orthorhombic GeS2 / r2SCAN+rVV10 / elastic modulus c11: 55.8 GPa / elastic modulus c12: 12.4 GPa / elastic modulus c13: 19.5 GPa / elastic modulus c22: 72.3 GPa / elastic modulus c23: 7.4 GPa / elastic modulus c33: 23.3 GPa
V5Co (Cmmm), +1.5% (001) biaxial strain / v2-sregTM / electronic DOS in a window of about ±0.2 eV centered on the Fermi energy: 0.925 states/eV per atom
HfO2 (P42/nmc), [001]–[110] shear strain: +3.6% / DFT (LDA) / total energy per atom referenced to zero strain: 1.587 meV/atom / shear stress σs: 1.357 GPa
Be2Sn2AsP3 (C2) / DFT-r2SCAN (remark: signs depend on the cell's orientation) / piezoelectric constant d14: -0.3 pC/N / piezoelectric constant d16: 0.6 pC/N / piezoelectric constant d21: 0.2 pC/N / piezoelectric constant d22: -0.1 pC/N / piezoelectric constant d23: -0.6 pC/N / piezoelectric constant d25: -0.5 pC/N
Cd4Zn3S6Se (R3m), under 2 GPa / DFT-PBEsol / minimum optical phonon frequency ω_min at the Γ point (imaginary modes negative): 23.06 cm^-1
Cr5Te4Se4 (C2/m) / DFT-r2SCAN / Se magnetic moment: -0.17 μ_B
Hg2Ge2As3P (C2), for T = 300 K / r2SCAN+rVV10 (remark: metallic, and in good metals electrons carry most of the heat; the lattice part leaves out scattering by electrons, so may be too high) / lattice component of thermal conductivity (κl): 1.3 W/(m K) / isotopically pure κph: 1.3 W/(m K) / polycrystalline lattice thermal conductivity (100 nm grain size): 0.87 W/(m K) / lattice thermal diffusivity αL: 0.80 mm²/s / heat capacity at constant volume (Cv): 1.60 MJ/(m³ K) / heat-capacity-weighted anharmonic phonon linewidth as a percentage of frequency: 2.3
Y2Ir3Ge4 (Cmce) / DFT-r2SCAN / atomic volume: 17 A^3/atom
VAs2 (I4/mmm) / PBEsol+DMFT / calculated band gap: 0.0 eV
Mg2MnSc3S8 (C2/m) / DFT-r2SCAN / electron DOS effective mass: 0.98 mₑ / effective density of states in the conduction band at room temperature: 2.4e+19 cm^-3 / energy of the next same-spin conduction band above the lowest conduction band: 1.81 eV / energy separation to the opposite-spin conduction band minimum: 1.10 eV / effective hole mass: 1.5 mₑ / valence-band density-of-states effective mass: 1.3 mₑ
NiCrTe4 (C2/m) / r2SCAN+rVV10 / mean Bader charge on nickel atoms: 0.12 e / mean Bader charge on chromium atoms: 0.92 e / mean Bader charge on tellurium atoms: -0.26 e
Bi2OF4 (R-3m) / the Bethe-Salpeter equation for an X-ray absorption spectrum (on r2SCAN's bands) / BSE absorption cross-section at the first O K-edge peak: 3.36 Mb